Simulation summary

compound; symmetry; case; functional; remark; workfunction [eV]
CoRh₂W; -; slab cut parallel to the (100) plane, about 8 Å thick ({0001} on the underlying hexagonal axes), with Ir for the outermost Co; HISS; doubtful; 5.40
GaAg₃La₂; Pmm2, orthorhombic; (111) surface, AgGa-terminated, with 2 La beneath; r2SCAN meta-GGA; -; 3.01
Cu3O2; R-3m; (01-12) surface, ending in half a plane of Cu over O; r2SCAN meta-GGA; -; 5.70
IrRhCa; Imma, orthorhombic; (101) surface; r2SCAN meta-GGA; -; 2.72
In₄CuPd; I422, tetragonal; (100) surface, 9.9 Å film; r2SCAN+SOC; -; 3.88
AgAu₄Pd₄; I4/mmm, tetragonal; (100) surface, 4.2 Å film; rev-vdW-DF2; -; 5.42
IrNiNb; Pnma, orthorhombic; (201) surface, no spin; r2SCAN meta-GGA; -; 4.25
RuMnV₂; P4/mmm, tetragonal; (100) surface, terminated by half a plane of V, with MnRu beneath; r2SCAN meta-GGA; -; 3.61